Computed values

beta-sodium thioantimonate was studied in r2SCAN, where its unit cell volume (Z = 2) equals 369.8 Å³ and its volume per atom equals 23.11 Å³.

Within r2SCAN, the Sc-Ag-In compound Sc3Ag2In4 in C2/m, no. 12 is found to have a unit cell volume of 386.1 Å³, a number of formula units Z of 2 and a volume per atom of 21.45 Å³.